{"formula": "δ′-niobium mononitride", "xc": "SevenNet-l3i5 (machine-learned potential)", "E_form [eV/atom]": -1.07, "expt.": "NbN (phase not stated): formation enthalpy = -56.2 kcal/mol (298 K)"}